Compound & Space group & Case & Theory & Result \\
\hline
TiPd3Zn2 & P4/mmm & - & PBEsol+DMFT & largest local d moment surviving at long times in the paramagnet 0.389 μ_B; largest instantaneous d-electron local moment 1.690 μ_B \\
Ni4 Sb1 Zr1 & F-43m & - & PBEsol+DMFT & largest local d moment surviving at long times in the paramagnet 0.137 μ_B; largest instantaneous d-electron local moment 1.006 μ_B; quasiparticle mass renormalization 1.572 \\
Mg1 Ni2 O4 & Cmcm & with the lattice vectors of MgTi$_{2}$O$_{4}$ & PBEsol+DMFT & largest local d moment surviving at long times in the paramagnet 0.870 μ_B; largest instantaneous d-electron local moment 1.460 μ_B; quasiparticle mass renormalization 3.424 \\
RuAl3 & P63/mmc & - & PBEsol+DMFT & largest local d moment surviving at long times in the paramagnet 0.042 μ_B; largest instantaneous d-electron local moment 1.359 μ_B; quasiparticle mass renormalization 1.052 \\
Hf2 In1 N1 Ti1 & P4/mmm & - & PBEsol+DMFT & largest local d moment surviving at long times in the paramagnet 0.340 μ_B; largest instantaneous d-electron local moment 1.588 μ_B \\
Cr1 Na2 S4 Ti1 & P2/m & - & PBEsol+DMFT & largest local d moment surviving at long times in the paramagnet 3.269 μ_B; largest instantaneous d-electron local moment 3.473 μ_B \\
Co2 Cs1 P2 & I4/mmm & uniaxial [001] strain of -0.8% & PBEsol+DMFT & largest local d moment surviving at long times in the paramagnet 0.117 μ_B; largest instantaneous d-electron local moment 1.396 μ_B; quasiparticle mass renormalization 1.247 \\
Pd1 Rh2 Zn3 & P4/mmm & - & PBEsol+DMFT & largest local d moment surviving at long times in the paramagnet 0.071 μ_B; largest instantaneous d-electron local moment 1.042 μ_B; quasiparticle mass renormalization 1.128 \\
(1 1 0)-oriented Fe1 Mg1 Pt1 Rh1 surface & F-43m & d$_{slab}$ = 4.3 Å & PBEsol+DMFT & largest local d moment surviving at long times in the paramagnet 2.896 μ_B; largest instantaneous d-electron local moment 3.036 μ_B \\
Al1 Co2 Ti1 & P4/mmm & - & PBEsol+DMFT & largest local d moment surviving at long times in the paramagnet 0.286 μ_B; largest instantaneous d-electron local moment 1.594 μ_B; quasiparticle mass renormalization 1.566 \\
CuAl2-type iron distannide & - & (001) plane strained biaxially by -1.6% & PBEsol+DMFT & largest local d moment surviving at long times in the paramagnet 1.065 μ_B; largest instantaneous d-electron local moment 1.943 μ_B; quasiparticle mass renormalization 2.762 \\
Ge1 Mo1 O6 Si1 Sn1 & R3 & - & PBEsol+DMFT & largest local d moment surviving at long times in the paramagnet 1.807 μ_B; largest instantaneous d-electron local moment 2.153 μ_B \\